DFT results

6R-CaGe2 in R-3m, holes
functional: r²SCAN + spin-orbit coupling
remark: The undoped crystal's own electrons and holes change the coefficient by 10 μV/K or more up to 10²⁰ per cm³ at 300 K, up to 10²⁰ at 600 K and up to 10²⁰ at 900 K, and the second set's often at heavier doping and lower temperature too. Those values, of which some even have their sign reversed, hang on the overlap, and on giving electrons and holes the same relaxation time. r2SCAN can close a real gap. HSE06 gives these bands no gap
Seebeck coefficient at 600 K (doping 1e+18 per cm³): -65 μV/K
Seebeck coefficient at 600 K (doping 1e+19 per cm³): -64 μV/K
Seebeck coefficient at 600 K (doping 1e+20 per cm³): -55 μV/K
Seebeck coefficient at 600 K (doping 1e+21 per cm³): 21 μV/K

Bi₃SbS₆ in #11, S vacancy, site 2e at 0.75 0.25 0.2
functional: r²SCAN+rVV10 with HSE06 band edges
remark: further charges may be stable
transition level above valence band (+2/0): 1.16 eV
transition level below conduction band (+2/0): 0.38 eV

sodalite-type Sr₄Al₆O₁₂Se
functional: DFT (r2SCAN)
static dielectric constant: 9

YRh₄ZnIn₂ in #123
functional: DFT (r2SCAN)
electrons per atom (filled shells, Y 4d): 2.1
band centre from the Fermi level (filled shells, Y 4d): -2.95 eV
electrons per atom (filled shells, Rh 4d): 8.5
band centre from the Fermi level (filled shells, Rh 4d): -2.23 eV
electrons per atom (filled shells, Zn 3d): 10
band centre from the Fermi level (filled shells, Zn 3d): -7.01 eV

Ru2GaGe in P4/mmm
functional: DFT (r2SCAN)
elastic constant (C11): 392 GPa
elastic constant (C12): 142 GPa
elastic constant (C13): 147 GPa
elastic constant (C33): 386 GPa
elastic constant (C44): 53.5 GPa
elastic constant (C66): 73.2 GPa

Sr₂AsCl in #166
functional: DFT (LDA)
remark: doubtful: the result may owe much to the strain of another method's geometry
calculated band gap: 1.1 eV

ZnSe, Se-site As
functional: hybrid DFT (HSE06)
remark: further charges may be stable
zero phonon line (electron capture at charge 0): 1.77 eV
relaxation energy (electron capture at charge 0): 0.38 eV
mean phonon energy (electron capture at charge 0): 25 meV
lower bound on the Huang Rhys factor (electron capture at charge 0): 15.2
classical barrier to nonradiative capture (electron capture at charge 0): 1.28 eV
emission peak if radiative (electron capture at charge 0): 1.39 eV

In3(BF4)F2 in Cmcm, electrons
functional: r²SCAN + spin-orbit coupling
highest power factor over relaxation time (300 K): 10 ×10¹⁰ W/(m K² s)
highest power factor over relaxation time (600 K): 27 ×10¹⁰ W/(m K² s)
highest power factor over relaxation time (900 K): 44 ×10¹⁰ W/(m K² s)

P63/mmc RhTe(10-10) on P63/mmc Hf(10-11)
functional: r²SCAN+rVV10
work of separation: 3.66 J/m²
shortest distance across: 2.49 Å
contact potential: 0.778 eV

SrAg2Ge2 in I4/mmm
functional: r²SCAN + spin-orbit coupling
remark: The undoped crystal's own electrons and holes change the coefficient by 10 μV/K or more up to 10²⁰ per cm³ at 300 K, up to 10²¹ at 600 K and up to 10²¹ at 900 K, and the second set's often at heavier doping and lower temperature too. Those values hang on the overlap, and on giving electrons and holes the same relaxation time. r2SCAN can close a real gap
undoped Seebeck coefficient with scattering by density of states (300 K): -1 μV/K
undoped Seebeck coefficient with scattering by density of states (600 K): -3 μV/K
undoped Seebeck coefficient with scattering by density of states (900 K): -3 μV/K

HfNbSn₂S₈, neutral Sn vacancy (site 2 of 2) in a sheet, 36-atom cell
functional: HSE12s
remark: doubtful
work function: 6.9 eV

ScCrF₆ in #225
functional: r²SCAN+U
formation energy: -3.7 eV per atom

Tb₃ThC₂ in #166
functional: r²SCAN+rVV10
formation energy: -0.4 eV per atom

Ti₂HgBr₄ in #12, neutral Ti vacancy, 28-atom cell
functional: TPSSh
remark: doubtful: a hybrid seldom loses a moment, so this one has probably kept a false state from its start
calculated widest gap near the Fermi level: 0.636 eV
calculated gap between filled and empty levels: 0.636 eV
net spin moment of the cell: 0.000 μB
largest spin moment on one atom: 0.012 μB

Ba₂PdSb₂ in #12
functional: r²SCAN+rVV10
calculated band gap with spin-orbit coupling: 0.00 eV

NASICON-type RbZr₂(AsO₄)₃
functional: DFT (r2SCAN)
bulk modulus: 101 GPa

orthorhombic Sb₂S₃
functional: r²SCAN+rVV10 shifted to the HSE06 gap
refractive index at 589 nm (along a): 3.56
refractive index at 589 nm (along b): 4.53
refractive index at 589 nm (along c): 4.36
measured: refractive index 4.49 (stibnite, at 589.3 nm, lower of two directional values)

CaZrPb₂O₆ in #216
functional: SevenNet-l3i5 (machine-learned potential)
lowest optical phonon at the zone centre (negative if imaginary): -210.9 cm⁻¹

AlN, complex formed by N-site O and Al-site Ga
functional: hybrid DFT (HSE06)
net spin moment (charge +1): 0 μB
net spin moment (charge -1): 0 μB

Mg₄ZrN₄ in #2, N-site S, site 2i at 0.35 0.34 0.49, in the growth that favours it most
functional: r²SCAN with HSE06 band edges
formation energy with Fermi level at valence band top (charge +1): -1.16 eV
formation energy with Fermi level at valence band top (charge 0): 1.22 eV

Cu₂SiS₃(310) in #36
functional: DFT (r2SCAN)
surface energy: 0.4 J/m²

Pr₂Sm₃NpN₆ in #12
functional: hybrid DFT (HSE06)
remark: 4f levels left out
calculated band gap: 0.0 eV

CoIrPd in #59
functional: DFT (r2SCAN)
mean Bader basin volume (Co): 10.3 Å³
mean Bader basin volume (Ir): 15.2 Å³
mean Bader basin volume (Pd): 15.0 Å³

Au₃Al in #12
functional: DFT (r2SCAN)
states at the Fermi level per eV per atom of its element (Au 5d): 0.074
states at the Fermi level per eV per atom of its element (Al 3p): 0.33